PBEsol run on Ti5V3Si8 [Cmmm] finished: conventional cell volume (Z = 2) = 434.2 Å³, volume per atom = 13.57 Å³
PET-OMAD-S+D3(BJ) (machine-learned potential) run on Ba4BiTe2Br [I4/mmm] finished: volume of the unit cell (Z = 2) = 637.5 Å³, volume per atom = 39.85 Å³
vdW-DF3-opt2 run on NaCdPTe4 [I-4] finished: unit-cell volume (Z = 2) = 512.0 Å³
CAM-B3LYP run on RbGaTe2 [I4/mcm] finished: volume of the conventional unit cell (Z = 4) = 578.8 Å³, volume per atom = 36.18 Å³
r2SCAN run on Ti5Sn [Cmmm] finished: cell volume V (12 atoms) = 213.5 Å³, volume per atom = 17.79 Å³
OFR2 run on Ag5H4F [R-3m] finished: unit cell volume (hexagonal axes, Z = 3) = 326.1 Å³, volume per atom = 10.87 Å³
r2SCAN+rVV10 run on NaAlGe [P4/nmm] finished: volume of the conventional unit cell (6 atoms) = 125.1 Å³, volume per atom = 20.85 Å³
MACE-MPA-0 (machine-learned potential) run on BaNi2Si2N [I4/mmm] finished: volume of the unit cell = 192.3 Å³, number of formula units Z = 2